When Sc2SbO2 [No. 139] is calculated with r²SCAN, the DOS at E_F with SOC is 0.11 per eV per atom.

We ran r²SCAN on Ni4Pu [No. 12] and found that its DOS at E_F with SOC is 0.96 per eV per atom.

When W4NbTa4 [No. 139] is calculated with r²SCAN, the DOS at E_F with SOC is 0.84 per eV per atom and the cohesion energy calculated with SO coupling is 7.48 eV atom⁻¹.

We ran r²SCAN on LaPt4Sn [F-43m] and found that its DOS at E_F with SOC is 0.70 per eV per atom.

We ran r²SCAN on Zn2Au2Pd3 [No. 166] and found that its DOS at E_F with SOC is 0.29 per eV per atom.

We ran r²SCAN on RhLaTe [No. 156] and found that its DOS at E_F with SOC is 0.25 per eV per atom.

We ran r²SCAN on Sc4Mg3Sn [R-3m] and found that its DOS at E_F with SOC is 0.68 per eV per atom.

We ran r²SCAN on GaPd6Ba2Sb [No. 166] and found that its DOS at E_F with SOC is 0.18 per eV per atom.